First-principles data

| Formula | Symmetry | System | Functional | Remark | Result |
|---|---|---|---|---|---|
| c-boron nitride | - | interstitial hydrogen | r²SCAN with HSE06 band edges | - | ZPL for capture of a valence-band hole (initial charge state -1) 3.90 eV; average phonon energy for hole capture in charge state -1 118 meV; emission peak energy for radiative hole capture in charge state -1 2.61 eV |
| 3R-tungsten(IV) sulfide | No. 160 | sulfur vacancy, Wyckoff position 3a (0, 0, 0.42) | r²SCAN+rVV10 with HSE06 band edges | - | ZPL for capture of a valence-band hole (initial charge state -1) 1.06 eV; E_rel (h⁺ capture at q = -1) 0.10 eV; average phonon energy for hole capture in charge state -1 21 meV; lower limit on the Huang–Rhys factor for hole capture by a center of charge -1 4.5; crossing-point barrier for nonradiative multiphonon hole capture by the center in charge state -1 2.45 eV; emission peak energy for radiative hole capture in charge state -1 0.96 eV |
| Zn4P6N12S | No. 217 | zinc vacancy | r²SCAN with HSE06 band edges | - | zero-phonon line for electron capture in charge state -1 3.88 eV; relaxation energy for electron capture in charge state -1 0.68 eV; average phonon energy for electron capture in charge state -1 48 meV; lower-bound estimate of the Huang–Rhys parameter S for electron trapping in charge state -1 14.0; classical electron capture barrier for charge state -1 3.78 eV; luminescence band maximum for radiative capture of an electron by the defect with charge -1 3.20 eV |
| AlZnLa3S7 | No. 173 | nitrogen atom occupying a sulfur lattice site, Wyck. 2b, frac. coords. 1/3 2/3 0.78 | r²SCAN with HSE06 band edges | - | zero-phonon line for electron capture in charge state 0 2.82 eV; relaxation energy for electron capture in charge state 0 0.88 eV; average phonon energy for electron capture in charge state 0 26 meV; lower-bound estimate of the Huang–Rhys parameter S for electron trapping in charge state 0 33.1; classical electron capture barrier for charge state 0 1.07 eV; luminescence band maximum for radiative capture of an electron by the defect with charge 0 1.94 eV |
| Lu2Ge2O7 (lutetium digermanate) | No. 2 | aluminum atom occupying a germanium lattice site, lattice site 2i, frac. coords [0.3, 0.33, 0.73] | r²SCAN with HSE06 band edges | further charges may be stable | zero-phonon line for electron capture in charge state 0 4.05 eV; relaxation energy for electron capture in charge state 0 1.24 eV; average phonon energy for electron capture in charge state 0 51 meV; lower-bound estimate of the Huang–Rhys parameter S for electron trapping in charge state 0 24.2; classical electron capture barrier for charge state 0 1.60 eV; luminescence band maximum for radiative capture of an electron by the defect with charge 0 2.81 eV |
| columbite-type zinc metavanadate | - | chlorine atom occupying an oxygen lattice site, 8d site (0.08, 0.12, 0.6) | r²SCAN with HSE06 band edges | - | ZPL for capture of a valence-band hole (initial charge state 0) 2.42 eV; E_rel (h⁺ capture at q = 0) 0.60 eV; average phonon energy for hole capture in charge state 0 75 meV; lower limit on the Huang–Rhys factor for hole capture by a center of charge 0 8.0; crossing-point barrier for nonradiative multiphonon hole capture by the center in charge state 0 1.39 eV; emission peak energy for radiative hole capture in charge state 0 1.82 eV |
| wolframite-type ScTaO4 | P2/c | interstitial O | r²SCAN with HSE06 band edges | - | ZPL for capture of a valence-band hole (initial charge state -1) 2.97 eV; E_rel (h⁺ capture at q = -1) 2.15 eV |
| scheelite-type potassium tetraoxotechnetate(VII) | - | vanadium atom occupying a technetium lattice site | r²SCAN with HSE06 band edges | - | zero-phonon line for electron capture in charge state +1 2.51 eV; relaxation energy for electron capture in charge state +1 1.06 eV; average phonon energy for electron capture in charge state +1 85 meV; lower-bound estimate of the Huang–Rhys parameter S for electron trapping in charge state +1 12.5; luminescence band maximum for radiative capture of an electron by the defect with charge +1 1.45 eV |